Computed values

formula & method & interfacial energy γ [J/m²] \\
\hline
CaSi₂/Ge (110) & DFT-r2SCAN & 0.0930 \\
Ca/SiGe (100) & DFT-r2SCAN & -0.96 \\
ScRh₃/4H-SiC (0001) & DFT-r2SCAN & 0.52 \\
MgCu₂/In₂AsP (001) & DFT-r2SCAN & 0.44 \\